Computed values

NH4(HBr)Br (space group Imm2) by r²SCAN+rVV10 -> mean electron mass 0.39 electron masses
C18H38N4O8 (space group P-1) by r²SCAN+rVV10 -> mean electron mass 5.70 electron masses
GePtS2Se2 (space group Imm2) by GGA-PBEsol -> mean electron mass 0.34 electron masses
Sc4SSe3Te2 (space group R3m) by rVV10 -> mean electron mass 0.70 electron masses
Na2ZnGe2S6 (space group Cc) by r²SCAN -> mean electron mass 0.75 electron masses
K3TaSeTe3 (space group R3m), -0.5% uniaxial strain along [0001] by GGA-PBEsol -> mean electron mass 0.95 electron masses
Rb4TlLa3O8 (space group R-3m) by r²SCAN -> mean electron mass 0.42 electron masses
SrLa2SnO6 (space group R3) by r²SCAN -> mean electron mass 0.56 electron masses
Rb6Be8O11 (space group P-1) by r²SCAN -> mean electron mass 0.52 electron masses
BaSr3Mg2As4 (space group Cm) by r²SCAN (remark: doubtful) -> mean electron mass 0.20 electron masses
C3NH5Br, 2D slab by r²SCAN (remark: doubtful: two programs disagree under PBEsol) -> mean electron mass 8.50 electron masses
AuAlSe2 (space group I-42d) by r²SCAN -> mean electron mass 0.09 electron masses
MgY2O4 (space group Cmce) by HSE (remark: doubtful: the result may have an error that comes from the set-up or the analysis) -> mean electron mass 0.66 electron masses
MnTe2O5 (space group Pbcn) by r²SCAN+U -> mean electron mass 1.10 electron masses
NaCuBrI (space group P3m1) by HSE -> mean electron mass 0.27 electron masses
Y2PoS2 (space group P-3m1) by r²SCAN+rVV10 -> mean electron mass 0.60 electron masses
Ca3Ce2PuN6 (space group C2/m) by r²SCAN -> mean electron mass 12.00 electron masses
Mg2Cd2Se3S (space group P1) by r²SCAN -> mean electron mass 0.18 electron masses
C8H23Cl2N3V (space group Cc) by r²SCAN+rVV10 -> mean electron mass 26.00 electron masses
K2TbTmO4 (space group P2/m) by r²SCAN -> mean electron mass 0.70 electron masses
AlAsS4 (space group I222) by r²SCAN+rVV10 -> mean electron mass 1.00 electron masses
YSeF (space group R-3m) by r²SCAN -> mean electron mass 0.59 electron masses
Cs2LiIrBr6 (space group P-3m1) by r²SCAN+rVV10 -> mean electron mass 1.30 electron masses
GaAlTe3 (space group Cmc21) by rVV10 -> mean electron mass 0.24 electron masses
C10H8BrN3O2 (space group P21/m), -1% biaxial strain in the (001) plane by rVV10 (remark: doubtful) -> mean electron mass 7.21 electron masses
PdGeS3 (space group Cmc21) by r²SCAN+rVV10 -> mean electron mass 1.50 electron masses
LiCdBN2 (space group I-4m2), in the unit cell of LiMgBN2 by r²SCAN -> mean electron mass 0.47 electron masses
delafossite CuAlO2 (space group R-3m) by GGA-PBEsol -> mean electron mass 0.69 electron masses
BaZnF4 (space group Cmc21) by r²SCAN -> mean electron mass 0.54 electron masses
C6H2B2Br2Se4 (space group P-1), in the unit cell of C6H2B2Cl2Se4 by HSE06+D3(BJ) (remark: doubtful) -> mean electron mass 1.46 electron masses
TlV3O6(SeO3)2 (space group P63) by r²SCAN -> mean electron mass 11.00 electron masses
Na2AcPuSe4 (space group P2/m) by r²SCAN+rVV10 -> mean electron mass 9.10 electron masses